r²SCAN run on Cs2RbHgH5 (I4/mcm) finished: Hg–H nearest-neighbor distance = 1.80 Å, Cs–H nearest-neighbor distance = 3.05 Å, Rb–H nearest-neighbor distance = 3.13 Å
r²SCAN+rVV10 run on ordered MgTe0.5S0.5 (P3m1) finished: Mg–S nearest-neighbor distance = 2.44 Å, Mg–Te nearest-neighbor distance = 2.71 Å
r²SCAN run on ThVB4 (Cmmm) finished: B–B nearest-neighbor distance = 1.71 Å, V–B nearest-neighbor distance = 2.37 Å, Th–B nearest-neighbor distance = 2.76 Å
r²SCAN+U+rVV10 run on Mn7Sb10O18Br8 (P-1) finished: Sb–O nearest-neighbor distance = 1.94 Å, Mn–O nearest-neighbor distance = 1.99 Å, Mn–Br nearest-neighbor distance = 2.64 Å